Crystal & Functional & Remark & Theoretical E_g (with band tails) [eV] \\
\hline
amorphous SiO2–Y2O3–Ta2O5 (85.1 mol% SiO2, 12.1 mol% Y2O3, 2.9 mol% Ta2O5) & HSE06 & a learned potential made the glass & 5.367 \\
amorphous Si53Sc27Al20 oxide & r2SCAN & a learned potential made the glass & 4.339 \\
amorphous Si42Mg26Al25Ta7 oxide & HSE06 & a learned potential made the glass & 5.468 \\
amorphous Si0.78Sc0.22O1.65N0.16 & HSE06 & a learned potential made the glass & 4.595 \\
amorphous Si59Y41 oxynitride with 8% N & HSE06 & a learned potential made the glass & 5.162 \\